DFT results

Co₇Ni (space group Pmm2, No. 25) / MEAM (force field) / volume of the unit cell (Z = 1): 88.30 Å³ / volume per atom: 11.04 Å³
Rb₃AgH₄ (space group Imm2, No. 44) / PBEsol / unit-cell volume: 341.9 Å³ / number of formula units Z: 2
NaCl2 (space group I4/mmm) / r2SCAN / volume of the conventional unit cell: 327.2 Å³ / number of formula units Z: 4 / volume per atom: 27.27 Å³
Na₂B₅C₂N₃ (space group C2/c, No. 15) / r2SCAN / cell volume V (48 atoms): 522.2 Å³
CsMnTiSe₃ (space group Cmcm, No. 63) / r2SCAN+rVV10 / cell volume V: 634.8 Å³ / number of formula units Z: 4
MgCd₅Te₆ (space group P3m1, No. 156) / r2SCAN / unit cell volume (12 atoms): 420.5 Å³
Pt₃Rh (space group Pm-3m, No. 221) / PBEsol / volume of the conventional unit cell: 58.58 Å³ / number of formula units Z: 1 / volume per atom: 14.64 Å³
Ta₂CN (space group Cmc2₁, No. 36) / PET-OMAD-S (machine-learned potential) / volume of the unit cell: 175.1 Å³ / number of atoms in the cell: 16